RbUPuO6 (space group No. 12); r2SCAN+U; energy above hull 107 meV/atom; density 6.36 g/cm³
NaC2O2 (space group No. 14); DFT (r2SCAN); energy above hull 265 meV/atom; cohesive energy 5.47 eV/atom; density 2.17 g/cm³